Formula, Symmetry, System, Functional, Surface energy γ [J/m2]
R-phase BiFeO3 (01-12) surface, -, -, r2SCAN meta-GGA, 0.69
NdMn4Al8 (100) surface, "I4/mmm, tetragonal", -, r2SCAN meta-GGA, 1.47
Cd3S2Te (010) surface, "Fdd2, orthorhombic", d_slab = 19.2 Å, r2SCAN meta-GGA, 0.33
ordered PbSe0.5Te0.5 (100) surface, "I41/amd, tetragonal", d_slab = 9.4 Å, PET-MAD-S 1.6 (machine-learned potential), 0.26
Na3BrI2 (110) surface, "I4/mmm, tetragonal", d_slab = 6.3 Å, r2SCAN meta-GGA, 0.12
AgCu2SbTe4, I-42m, (213) surface, r²SCAN+rVV10, 0.45
La2YRhPd2Sn3 (010) surface, "Amm2, orthorhombic", d_slab = 13.1 Å, MACE-MPA-0 (machine-learned potential), 0.98
Ru2Ir, Cmcm, (001) surface, r²SCAN+rVV10, 3.24
Mn3Fe3Ga2 (112) surface, "P-4m2, tetragonal", -, r2SCAN meta-GGA, 1.66
Hf2ZrC2 (131) surface, "C2/m, monoclinic", -, r2SCAN meta-GGA, 1.99
B1 ScN (100) surface, -, -, r2SCAN meta-GGA, 1.36
Cu3BO3, R-3c, (0001) surface, r²SCAN+U, 0.49